First-principles data

- V2Ni3C6 (Cmmm): DFT (PBE) unit cell volume (22 atoms) 196.5 Å³, volume per atom 8.930 Å³
- Ga2Cu3Rh3Ca4 (R-3m): DFT (r2SCAN) unit cell volume (hexagonal axes, 36 atoms) 641.9 Å³
- barium oxide (F-43m): rigid-ion Morse (force field) unit cell volume 228.8 Å³, number of atoms in the cell 8, volume per atom 28.60 Å³
- GaVTiGeC (Pnma): DFT (r2SCAN) volume of the unit cell (Z = 4) 274.0 Å³
- Sn5Au6Ag (P3m1): DFT (PBEsol) volume of the conventional unit cell 252.8 Å³, number of atoms in the cell 12, volume per atom 21.06 Å³
- sphalerite-type cadmium selenide: DFT (PBEsol) unit-cell volume (8 atoms) 225.8 Å³
- Sn2Zn3Pt3 (Pm): DFT (PBE) cell volume V 151.7 Å³, number of formula units Z 1
- Sc2Al3Ga (R-3m): PET-OMAD-S (machine-learned potential) cell volume (hexagonal axes) 313.7 Å³, number of atoms in the cell 18, volume per atom 17.43 Å³
- PbNi3KS2 (R-3m): DFT (r2SCAN) volume of the unit cell (hexagonal axes, Z = 3) 450.7 Å³
- VNbSi3C5 (P3m1): DFT (PBEsol) unit cell volume 111.9 Å³, number of atoms in the cell 10, volume per atom 11.19 Å³
- RhNiLaP2 (P4/nmm): DFT (r2SCAN) unit cell volume 164.0 Å³, number of formula units Z 2
- In3GaSb4 (Pm): MACE-MPA-0+D3(BJ) (machine-learned potential) unit-cell volume 264.9 Å³, number of atoms in the cell 8, volume per atom 33.11 Å³
- In4AsP2Sb (P-42m): PET-MAD-S 1.6 (machine-learned potential) unit-cell volume 228.2 Å³, number of formula units Z 1
- cesium hexafluoroiodate(V) (R-3m): hybrid DFT (HSE06) unit cell volume (hexagonal axes, Z = 3) 517.2 Å³
- CaSbAsO6 (P312): DFT (r2SCAN) unit-cell volume (Z = 1) 112.0 Å³
- AgBiO3 (R-3): r²SCANh unit cell volume (hexagonal axes) 441.0 Å³, number of atoms in the cell 30